formula, space group, method, result
orthorhombic Mn2Rh, Cmcm, r²SCAN, shear modulus G 80.0 GPa; tensile modulus 200 GPa; lateral contraction ratio ν 0.25; D_calc 8.45 g/cm3; bulk modulus under hydrostatic loading 134 GPa; universal anisotropy index A^U 1.1
orthorhombic HoCuS2, Pnma, r²SCAN, shear modulus G 33.9 GPa; tensile modulus 89.0 GPa; lateral contraction ratio ν 0.31; D_calc 5.96 g/cm3; bulk modulus under hydrostatic loading 79.6 GPa; universal anisotropy index A^U 0.34
rhombohedral Fe3Si2, R-3m, r²SCAN, shear modulus G 95 GPa; tensile modulus 236 GPa
hexagonal GdNi4B, P6/mmm, r²SCAN, shear modulus G 82.0 GPa; tensile modulus 212 GPa; lateral contraction ratio ν 0.29; D_calc 9.09 g/cm3; bulk modulus under hydrostatic loading 171 GPa; universal anisotropy index A^U 0.05